First-principles data

Pb$_{3}$Y$_{5}$ in P6$_{3}$/mcm was studied in r2SCAN, where its magnetisation equals 0.020 T and its spin polarisation at Fermi level equals 2 %. Within r2SCAN+U, KNiAl$_{2}$(PO$_{4}$)$_{3}$·2H$_{2}$O in C2/c is found to have an other spins edge below the valence band top of 0.08 eV and an other spins edge above the conduction band bottom of 0.84 eV. Within r2SCAN, Al7GaP2As6 in Pmm2 is found to have a computed band gap of 1.62 eV. Ca8CuN2 in C2/m was studied in r2SCAN, where its daylight through a 10 nm film equals 60 %, its width of hyperbolic range equals 0.00 eV and its mean interband ε2 from 800 to 2500 nm equals 19.